Computed values

When Ba$_{2}$SrSn$_{2}$O$_{7}$ (space group I4/mmm) is calculated with r2SCAN, the ab-plane hole mass is 5.4 m₀ and the m$_{h}$* along c is 4.2 m₀.
When Cs$_{3}$ScCl$_{6}$ (space group C2/c) is calculated with r²SCAN+rVV10, the m$_{h}$* along c is 3.8 m₀ and the b-axis hole mass m$_{h}$,b is 11 m₀.
When MgSnMoO$_{6}$ (space group P4$_{2}$nm) is calculated with r2SCAN, the ab-plane hole mass is 1.8 m₀ and the m$_{h}$* along c is 2.4 m₀.
When Rb$_{2}$YGaSi$_{4}$O$_{12}$ (space group C2/c) is calculated with r2SCAN, the b-axis hole mass m$_{h}$,b is 6.2 m₀ and the m$_{h}$* along c is 37 m₀.
When C$_{11}$H$_{15}$BF$_{2}$ (space group P$\bar{1}$) is calculated with r²SCAN+rVV10, the hole effective mass at 21° from the a axis is 0.84 m₀ and the effective mass of holes in a direction inclined at 3° to [1$\bar{1}$1] is 1.6 m₀.
When Zn2SnSiN4 (space group I-4) is calculated with r2SCAN, the ab-plane hole mass is 1.2 m₀ and the m$_{h}$* along c is 1.8 m₀.
When Mg$_{2}$CoN$_{2}$ (space group C2/m) is calculated with r2SCAN, the effective mass of holes in a direction inclined at 3° to [10$\bar{1}$] is 5.3 m₀, the effective mass of holes at 25° to the ab-plane normal is 13 m₀ and the b-axis hole mass m$_{h}$,b is 16 m₀.
We ran r²SCAN+rVV10 on N$_{3}$SO$_{2}$F (space group Cc) and found that its hole effective mass at 8° from the a axis is 4.1 m₀ and its effective mass of holes at 8° to the ab-plane normal is 31 m₀.
We ran r2SCAN on Ba$_{3}$CeSn$_{2}$O$_{9}$ (space group P$\bar{3}$m1) and found that its ab-plane hole mass is 2.9 m₀ and its m$_{h}$* along c is 3.9 m₀.
When FrNiNbO$_{2}$F$_{4}$ (space group C2) is calculated with r²SCAN+U, the m$_{h}$* along c is 3.3 m₀.
We ran r²SCAN+U on MgInCrO$_{4}$ (space group P4$_{1}$22) and found that its ab-plane hole mass is 17 m₀ and its m$_{h}$* along c is 22 m₀.
We ran r2SCAN on PdIr$_{2}$S$_{4}$ (space group Pnma) and found that its b-axis hole mass m$_{h}$,b is 1.7 m₀, its m$_{h}$* along c is 2.5 m₀ and its m$_{h}$* along a is 2.9 m₀.
When KSr$_{2}$OsO$_{5}$ (space group Immm) is calculated with r2SCAN, the b-axis hole mass m$_{h}$,b is 8.8 m₀, the m$_{h}$* along a is 14 m₀ and the m$_{h}$* along c is 18 m₀.
We ran r²SCAN+U on CdCo2F6 (space group P-31m) and found that its ab-plane hole mass is 9.9 m₀.
We ran r²SCAN+U+rVV10 on CsMnBr2Cl (space group P4/mmm) and found that its ab-plane hole mass is 0.91 m₀ and its m$_{h}$* along c is 15 m₀.
We ran r2SCAN on Al2GeS4 (space group C2/m) and found that its hole effective mass at 10° from the a axis is 0.18 m₀, its b-axis hole mass m$_{h}$,b is 0.22 m₀ and its effective mass of holes at 10° to the ab-plane normal is 1.4 m₀.
When LiTlSnTe$_{2}$ (space group C2/m) is calculated with r²SCAN+rVV10, the hole effective mass at 15° from the a axis is 0.36 m₀, the b-axis hole mass m$_{h}$,b is 0.40 m₀ and the effective mass of holes at 15° to the ab-plane normal is 0.69 m₀.
When C$_{15}$H$_{14}$Br$_{2}$O$_{4}$ (space group P$\bar{1}$) is calculated with r²SCAN+rVV10, the effective hole mass along a direction 13 degrees from the crystallographic b axis is 11 m₀ and the m$_{h}$* along a is 15 m₀.
When Rb$_{2}$Tl$_{3}$InBr$_{6}$ (space group C2/m) is calculated with r²SCAN+rVV10, the m$_{h}$* along c is 0.44 m₀, the b-axis hole mass m$_{h}$,b is 0.45 m₀ and the m$_{h}$* (⊥ bc plane) is 41 m₀.
We ran r²SCAN+rVV10 on FrSrSb (space group P4/nmm) and found that its ab-plane hole mass is 2.3 m₀ and its m$_{h}$* along c is 0.62 m₀.
When GaSnMoO$_{6}$ (space group P4$_{2}$nm) is calculated with r²SCAN+U, the ab-plane hole mass is 2.6 m₀ and the m$_{h}$* along c is 3.4 m₀.
When PbLaO2Cl (space group P21/m) is calculated with r2SCAN, the hole effective mass at 18° from the a axis is 1.2 m₀, the b-axis hole mass m$_{h}$,b is 2.5 m₀ and the effective mass of holes at 18° to the ab-plane normal is 3.4 m₀.
When C$_{8}$H$_{12}$N$_{2}$S$_{4}$ (space group P2$_{1}$/c) is calculated with r²SCAN+rVV10, the m$_{h}$* (⊥ bc plane) is 2.8 m₀, the m$_{h}$* along c is 15 m₀ and the b-axis hole mass m$_{h}$,b is 17 m₀.
We ran r2SCAN on Ca2Ga2O5 (space group Ima2) and found that its m$_{h}$* along c is 0.40 m₀ and its b-axis hole mass m$_{h}$,b is 3.0 m₀.